DFT results

- R1 phase of Au3Zn: r2SCAN first-neighbor distance r(Au–Zn) 2.69 Å
- orthorhombic Cr1 La1 Te3 (Pnma, No. 62): r2SCAN+rVV10 first-neighbor distance r(Cr–Te) 2.71 Å, first-neighbor distance r(La–Te) 3.32 Å
- tetragonal Ba3 O5 V1 (I4/mcm, No. 140): r2SCAN+U first-neighbor distance r(V–O) 1.79 Å, first-neighbor distance r(Ba–O) 2.65 Å
- orthorhombic Cu2 Pd3 Sr3 (Cmcm, No. 63): r2SCAN first-neighbor distance r(Pd–Cu) 2.56 Å, first-neighbor distance r(Sr–Pd) 3.09 Å
- hexagonal Fe3 Ge1 Ti2 (P63/mmc, No. 194): r2SCAN first-neighbor distance r(Fe–Fe) 2.34 Å, first-neighbor distance r(Fe–Ge) 2.46 Å, first-neighbor distance r(Ti–Fe) 2.83 Å
- tetragonal Al5 Ni2 Y1 (I4/mmm, No. 139): r2SCAN first-neighbor distance r(Ni–Al) 2.40 Å, first-neighbor distance r(Y–Al) 2.89 Å
- tetragonal Al4 Au1 Rh3 (P4/mmm, No. 123): r2SCAN first-neighbor distance r(Rh–Al) 2.57 Å, first-neighbor distance r(Au–Al) 2.77 Å
- triclinic Al1 C3 Cl6 N3 (P-1, No. 2): r2SCAN+rVV10 first-neighbor distance r(C–N) 1.31 Å, first-neighbor distance r(C–Cl) 1.68 Å, first-neighbor distance r(Al–N) 2.01 Å, first-neighbor distance r(Al–Cl) 2.11 Å
- orthorhombic As4 Ca3 Pd4 (Immm, No. 71): r2SCAN first-neighbor distance r(Pd–As) 2.42 Å, first-neighbor distance r(Ca–Pd) 3.16 Å, first-neighbor distance r(Ca–As) 3.18 Å
- Ca2Ir3Si5 (C2/c): r2SCAN first-neighbor distance r(Ir–Si) 2.35 Å, first-neighbor distance r(Ca–Si) 2.99 Å
- tetragonal Cr1 Pt12 Rh3 (P4/mmm, No. 123): r2SCAN first-neighbor distance r(Cr–Pt) 2.75 Å, first-neighbor distance r(Pt–Pt) 2.75 Å, first-neighbor distance r(Rh–Pt) 2.76 Å
- rhombohedral Cl6 Ir1 Li1 Na2 (R3, No. 146): r2SCAN first-neighbor distance r(Ir–Cl) 2.37 Å, first-neighbor distance r(Li–Cl) 2.52 Å, first-neighbor distance r(Na–Cl) 2.70 Å